Simulation summary

YPO4 (P21/c), (001) surface, ending in O over 2 O by r2SCAN meta-GGA => occupied surface-state energy referenced to the valence band top 0.45 eV, unoccupied surface-state position below the conduction band edge 0.22 eV, mean tensile surface stress (τ11 + τ22)/2 2.8 N/m
LaCuMnSe3 (P21/m), (101) surface, ending in Se over Mn by r2SCAN meta-GGA => occupied surface-state energy referenced to the valence band top 0.38 eV, mean tensile surface stress (τ11 + τ22)/2 -0.6 N/m
(110)-oriented CaTiF₆ surface (#225), 2 F termination above CaTiF₂ by r2SCAN meta-GGA => occupied surface-state energy referenced to the valence band top 1.01 eV, unoccupied surface-state position below the conduction band edge 0.30 eV, mean tensile surface stress (τ11 + τ22)/2 0.2 N/m